DFT results

GeS2 (space group I-42d), electrons; PBEsol on HSE06 bands + spin-orbit coupling; DOS effective mass including valley degeneracy at 300 K: 2.2 mₑ; effective density of states N_eff at 300 K: 8.1 ×10¹⁹ per cm³; modeled Seebeck coefficient at a carrier concentration of 1 × 10¹⁸ cm⁻³ and 300 K: -530 μV/K; modeled maximum power factor at 300 K: 4.5 μW/(cm K²); clamped-ion dielectric permittivity ε(∞): 5.10; total dielectric constant (electronic + ionic): 8.2
CdSiP2 (space group I-42d), holes; PBEsol on HSE06 bands + spin-orbit coupling (remark: The power factor isn't converged with the carriers' mesh of wavevectors); DOS effective mass including valley degeneracy at 300 K: 0.43 mₑ; effective density of states N_eff at 300 K: 0.70 ×10¹⁹ per cm³; modeled Seebeck coefficient at a carrier concentration of 1 × 10¹⁸ cm⁻³ and 300 K: 340 μV/K; modeled maximum power factor at 300 K: 11 μW/(cm K²); clamped-ion dielectric permittivity ε(∞): 9.50; total dielectric constant (electronic + ionic): 12.0
GaAl3As4 (space group P-43m), holes; PBEsol on HSE06 bands + spin-orbit coupling; DOS effective mass including valley degeneracy at 300 K: 0.85 mₑ; effective density of states N_eff at 300 K: 2.0 ×10¹⁹ per cm³; modeled Seebeck coefficient at a carrier concentration of 1 × 10¹⁸ cm⁻³ and 300 K: 420 μV/K; modeled maximum power factor at 300 K: 19 μW/(cm K²); clamped-ion dielectric permittivity ε(∞): 8.80; total dielectric constant (electronic + ionic): 10.8